Simulation summary

We ran r2SCAN+rVV10 on Br2 Nb1 Se2 [C2/m] (T = 600 K) and found that its median free path (heat carriers) is 23 nm, its median speed (heat carriers) is 2.2 km/s and its median lifetime (heat carriers) is 8.7 ps. We ran r2SCAN on zinc gallium rhodium oxide (Zn₃GaRhO₆) [R3m] (T = 300 K) and found that its median free path (heat carriers) is 71 nm, its median speed (heat carriers) is 3.2 km/s and its median lifetime (heat carriers) is 24 ps. We ran r2SCAN on scandium gallium oxide (ScGaO₃) [C2/c] (T = 600 K) and found that its median free path (heat carriers) is 39 nm, its median speed (heat carriers) is 3.7 km/s and its median lifetime (heat carriers) is 9.7 ps. We ran r2SCAN+rVV10 on rubidium cobalt iron sulfide (Rb₂CoFeS₄) [Fddd] (T = 300 K) (remark: These force constants put the top of the spectrum at 394 cm⁻¹, where frozen waves give 440, so the fit is doubtful) and found that its median free path (heat carriers) is 7.0 nm, its median speed (heat carriers) is 2.0 km/s and its median lifetime (heat carriers) is 4.1 ps. We ran r2SCAN on alpha-SrGe(PO₄)₂ (T = 600 K) and found that its median free path (heat carriers) is 5.6 nm, its median speed (heat carriers) is 3.0 km/s and its median lifetime (heat carriers) is 2.0 ps. When Cd1 Cu4 S8 Sn2 Zn1 [P4̄2m] (T = 300 K) is calculated with r2SCAN, the median free path (heat carriers) is 180 nm, the median speed (heat carriers) is 2.3 km/s and the median lifetime (heat carriers) is 66 ps. We ran r2SCAN on yttrium ruthenium oxide (Y₃RuO₇) [Amm2] (T = 300 K) and found that its median free path (heat carriers) is 13 nm, its median speed (heat carriers) is 3.3 km/s and its median lifetime (heat carriers) is 3.6 ps. When barium yttrium zinc oxide (Ba₅Y₈Zn₄O₂₁) [I4/m] (T = 600 K) is calculated with r2SCAN, the median free path (heat carriers) is 20 nm, the median speed (heat carriers) is 2.8 km/s and the median lifetime (heat carriers) is 5.0 ps. We ran r2SCAN on zinc indium chromium sulfide (Zn₂InCr₃S₈) [R3̄m] (T = 600 K) and found that its median free path (heat carriers) is 83 nm, its median speed (heat carriers) is 3.1 km/s and its median lifetime (heat carriers) is 24 ps. When Br1 Cl3 Cu1 Ga1 [P1] (T = 300 K) is calculated with r2SCAN+rVV10, the median free path (heat carriers) is 15 nm, the median speed (heat carriers) is 1.7 km/s and the median lifetime (heat carriers) is 8.3 ps. We ran r2SCAN+rVV10 on potassium praseodymium sulfide (KPrS₂) [R3̄m] (T = 300 K) and found that its median free path (heat carriers) is 22 nm, its median speed (heat carriers) is 2.3 km/s and its median lifetime (heat carriers) is 9.5 ps. We ran r2SCAN on barium zirconium titanium oxide (Ba₂ZrTiO₆) [Fm3̄m] (T = 600 K) and found that its median free path (heat carriers) is 2.3 nm, its median speed (heat carriers) is 3.3 km/s and its median lifetime (heat carriers) is 1.1 ps.